CdPb₅S₆ in C2/m, no. 12
functional: DFT-PBEsol
unit-cell volume (24 atoms): 592.9 Å³

TiCo₂P₂ in P3̄m1, no. 164
functional: SevenNet-l3i5 (machine-learned potential)
unit cell volume: 65.93 Å³
number of atoms in the cell: 5
volume per atom: 13.19 Å³

half-Heusler HfIrSb
functional: vdW-DF2
conventional cell volume (Z = 4): 273.7 Å³
volume per atom: 22.81 Å³

CaZn3O4 in R-3m
functional: DFT-PBEsol
unit cell volume (hexagonal axes, 24 atoms): 252.9 Å³
volume per atom: 10.54 Å³

NaVCl₃ in P6₃/mmc, no. 194
functional: MACE-MPA-0 (machine-learned potential)
remark: not the ground state
unit cell volume (10 atoms): 242.7 Å³

TaTiHf₂Nb₂Si₄ in P2/m, no. 10
functional: DFT-HSE06
unit-cell volume (10 atoms): 162.3 Å³
volume per atom: 16.23 Å³

Ca2Al6O11 in P42/mnm
functional: DFT-r2SCAN
unit cell volume: 354.2 Å³
number of formula units Z: 2
volume per atom: 9.320 Å³

BaMg₂InGa in I4mm, no. 107
functional: OFR2
unit cell volume (10 atoms): 269.6 Å³